Calculated properties

According to r²SCAN+rVV10, trigonal K2Ga2As2O7 [P-31c] has a formation energy per atom of -1.80 eV atom⁻¹.
According to r²SCAN, tetragonal CaYIr4Ge4 [P4/mmm] has a formation energy per atom of -0.78 eV atom⁻¹.
At the r²SCAN level, triclinic Cs2RbYF6 [P-1] shows a formation energy per atom of -3.54 eV atom⁻¹.
According to r²SCAN+rVV10, KNi3ZnAs3 [Cmcm] (no spin) has a formation energy per atom of -0.29 eV atom⁻¹.
According to r²SCAN+rVV10, rhombohedral PbMgF6 [R3] has a formation energy per atom of -2.68 eV atom⁻¹.
At the r²SCAN level, hexagonal Sc3NiPt2Sn3 [P-62m] shows a formation energy per atom of -0.97 eV atom⁻¹.
At the r²SCAN level, orthorhombic BaNi2Ge [Pmmn] shows a formation energy per atom of -0.39 eV atom⁻¹.
At the r²SCAN level, AcPd2Si2 [I4/mmm] shows a formation energy per atom of -0.88 eV atom⁻¹.